First-principles data

Compound, Symmetry, System, Theory, Result
rhombohedral Sb2Te3, R-3m, "two-dimensional (2D) nanosheet, 1 monolayer", LDA, cleavage energy 0.36 J m⁻²
tetragonal lithium calcium hydride (LiCa2H4), I4/mmm, -, r²SCAN, maximum local magnetic moment 0.11 μB; magnetisation μ_0M 0.14 T; Fermi-level spin polarization magnitude 91 %; FM stabilisation energy against the most favourable competing order 70 meV per magnetic atom